Calculated properties

formula & space group & case & method & remark & result \\
\hline
Si(100)/BaO(100) interface, fit 2 & - & - & r2SCAN+rVV10 with HSE06 band edges & - & VBO (Si − BaO) 1.40 eV; CBO (Si − BaO) -0.714 eV \\
CuPd$_{2}$Ni & P4/mmm & - & r²SCAN & - & Ni 3d partial density of states at the Fermi level per eV per Ni atom 1.27; Pd 4d partial density of states at the Fermi level per eV per Pd atom 0.40; Cu 3d partial density of states at the Fermi level per eV per Cu atom 0.18 \\
C$_{12}$H$_{14}$N$_{2}$O$_{10}$U & P$\bar{1}$ & - & r2SCAN+rVV10 shifted to the HSE06 gap & - & static refractive index n(0) 1.70; ion-clamped dielectric constant 2.89; index of refraction at 589 nm 1.74; long-wavelength refractive-index anisotropy 0.176; 589 nm birefringence 0.180; Abbe's number 26 \\
Ga$_{3}$Pt$_{4}$ZrCa$_{2}$ & P$\bar{4}$m2 & - & r²SCAN & - & ħω_p (intraband, unscreened) 2.82 eV; lowest principal unscreened plasma frequency 1.90 eV; lowest plasmon energy 13.38 eV; −ε′/ε″ (633 nm) 0.32; solar absorptance of an opaque sample 42 %; visible light transmittance of a 10 nm film 30 % \\
Ni$_{4}$CoFe$_{5}$ & P4/mmm & zinc incorporated on the iron sublattice (Zn$_\text{Fe}$) (site 2 of 3), 20% Zn doping & HSE & doubtful: the cell isn't fully relaxed & electronic density of states near the Fermi level (within about 0.4 eV) 0.295 states/eV per atom; spin polarization near the Fermi level -23.88 %; net μ$_{spin}$ per cell 18.23 μ_B; maximum site-projected spin moment 3.449 μ_B \\
SnHf$_{4}$C$_{2}$S & P$\bar{6}$m2 & - & r²SCAN & - & ħω_p (intraband, unscreened) 4.00 eV; lowest principal unscreened plasma frequency 2.38 eV; lowest plasmon energy 19.89 eV; −ε′/ε″ (633 nm) 0.14; solar absorptance of an opaque sample 46 %; visible light transmittance of a 10 nm film 32 % \\
AlCoNi$_{2}$ & F$\bar{4}$3m & - & r²SCAN & - & magnetization M 0.62 μ_B/atom \\
LaHfTaO6 & P-31c & - & r²SCAN & - & calculated minimum vertical gap between the valence and conduction bands 4.94 eV; calculated band-gap energy (incl. SOC) 4.81 eV \\
Ta$_{2}$Bi$_{2}$SrO$_{9}$ & Aea2 & bismuth monovacancy (V$_\text{Bi}$), at the allowed chemical potentials that minimize its formation energy & r2SCAN with HSE06 band edges & By its imaginary polar vibration the perfect crystal would distort at 0 K, and these numbers are for the undistorted form & formation energy with the Fermi level at midgap 2.85 eV \\
AgLa$_{4}$ & I4/m & - & r²SCAN & - & V$_{zz}$(La) 7.48 ×10²¹ V/m²; size of the La NMR quadrupolar coupling C$_{Q}$ 37.2 MHz; maximum lanthanum nuclear quadrupole resonance (NQR) frequency 7.96 MHz \\
NiZnAgF$_{6}$ & C2/c & - & r2SCAN+U & - & depth of the opposite-spin VBM below the overall VBM 0.18 eV; onset of opposite-spin states above the bottom of the conduction band 3.44 eV \\
SnGeTe2 & Pnma & - & r2SCAN+rVV10 & - & CBM effective mass 0.37 m0 \\
CsSrP & Pnma & - & HSE & - & calculated bandgap 2.32 eV \\
amorphous Hf68Nb17Si15 oxide & - & - & r2SCAN+rVV10 & a learned potential made the glass; this method failed its lab check; its conductivities tend to be low & κ$_{AF}$ at 300 K 0.737 W m⁻¹ K⁻¹; thermal diffusivity D at T = 300 K 0.313 mm²/s \\
C$_{16}$H$_{24}$Cl$_{2}$N$_{2}$O$_{4}$ & P$\bar{1}$ & - & r2SCAN+rVV10 & - & C$_{45}$ -2.1 GPa; C$_{46}$ 0.7 GPa; C$_{56}$ -2.0 GPa \\
CsHP$_{2}$O$_{6}$ & P$\bar{1}$ & - & r²SCAN & - & N$_{V}$ (300 K) 2.8e+21 cm^-3; energy spacing of the two uppermost valence bands 0.03 eV \\